First-principles data

Compound; Symmetry; System; Method; Remark; Result
Al5As3Se2S; Pmm2, orthorhombic; -; HSE06 hybrid DFT; -; total magnetic moment per atom 0.00 μB/atom
ordered SnTe0.2S0.8; C2/m, monoclinic; -; r²SCAN + spin-orbit coupling; The undoped crystal's own electrons and holes change the coefficient by 10 μV/K or more up to 10¹⁹ per cm³ at 300 K, up to 10¹⁹ at 600 K and up to 10²⁰ at 900 K, and the second set's often at heavier doping and lower temperature too. Those values hang on the gap, and on giving electrons and holes the same relaxation time. r2SCAN can close a real gap. HSE06 gives these bands no gap; "intrinsic S at T = 600 K along the principal axis with the smallest σ -36 μV/K; intrinsic S at T = 900 K along the principal axis with the smallest σ -24 μV/K"
C11H18N2Sn; P-1, triclinic; -; r²SCAN+rVV10; -; conduction-band effective mass 5.10 m₀
a-Ge–Te–Se–S (22 at.% Ge, 5 at.% Te, 66 at.% Se and 7 at.% S); -; -; r²SCAN+rVV10; a learned potential made the glass; "electronic dielectric constant 6.49; static dielectric constant ε_0 8.40"
YScSe3; C2/m; Sc on Y's site, in the growth that favours it most; r²SCAN+rVV10 with HSE06 band edges; -; formation energy in the 0 charge state with the Fermi level at the valence band maximum -0.02 eV
AgMoO3F; P21/m; electrons; HSE06 + spin-orbit coupling; -; "900 K Seebeck coefficient when doped to 1e+18 carriers per cubic centimeter -797 μV/K; 900 K Seebeck coefficient when doped to 1e+19 carriers per cubic centimeter -599 μV/K; 900 K Seebeck coefficient when doped to 1e+20 carriers per cubic centimeter -401 μV/K; 900 K Seebeck coefficient when doped to 1e+21 carriers per cubic centimeter -212 μV/K"
CaMn2Si2C; P4/mmm, tetragonal; -; r2SCAN meta-GGA; -; "zz component of the Ca electric-field-gradient tensor in its principal axis system -1.37 ×10²¹ V/m²; Ca quadrupolar asymmetry parameter η_Q 0.00; magnitude of e²qQ/h at the Ca site 1.36 MHz; highest ν_NQR(Ca) 0.290 MHz; zz component of the Mn electric-field-gradient tensor in its principal axis system 5.80 ×10²¹ V/m²; Mn quadrupolar asymmetry parameter η_Q 0.99"
In3Al3P4Sb2; P1, triclinic; neutral In-on-Sb antisite defect (next to 1 Al and 3 In), supercell of 24 atoms; r2SCAN meta-GGA; -; "average nearest-neighbor outward relaxation at the defect site -0.006 Å; maximum host-atom displacement 0.132 Å"
HfTiNS; R3m, rhombohedral; -; MACE-MPA-0 (machine-learned potential); -; "elastic modulus C44 97.42 GPa; ν_VRH 0.258; polycrystalline longitudinal elastic wave velocity v_l 5.900 km/s; transverse sound velocity v_t of the polycrystalline aggregate 3.371 km/s; elastic-constant Debye temperature T_D 471.1 K"
HgZn2Te3; Cc, monoclinic; -; HSE06 + spin-orbit coupling; -; "intrinsic S at T = 600 K (DOS scattering model) -955 μV/K; intrinsic S at T = 900 K (DOS scattering model) -636 μV/K"
HgBr3; C2, monoclinic; -; PET-OMAD-S (machine-learned potential); doubtful: it relaxed to a cell whose proportions differ from the given one's by over 8%; volume per atom 34.8 Å³ per atom
Sr2NpZrO6; C2/m; -; r2SCAN meta-GGA; -; "electron DOS effective mass 32 m₀; CB effective density of states at 300 K 4.5e+21 cm⁻³; energy offset of the next same-spin conduction band 0.13 eV; effective mass of a hole (m*_h) 19 m₀; density-of-states mass m_d* for holes 18 m₀; valence band effective density of states N_v at 300 K 1.9e+21 cm⁻³"